{"compound": "hexagonal Zr3Ti3Sn2P", "space_group": "P-62m, no. 189", "method": "r2SCAN+SOC", "volume of the conventional unit cell [Å³]": 174.0, "number of formula units Z": 1}
{"compound": "orthorhombic NaBaLaSiO5", "space_group": "Ima2, no. 46", "method": "r2SCAN", "volume of the unit cell [Å³]": 522.7, "number of atoms in the cell": 36}